DFT results

crystal, functional, remark, valence offset (film less substrate) [eV], conduction offset (film less substrate) [eV]
rhombohedral Bi2Te2Se(0001) with a rhombohedral KErTe2(0001) overlayer, r²SCAN+rVV10 with HSE06 band edges, 4f levels left out, 1.25, 2.60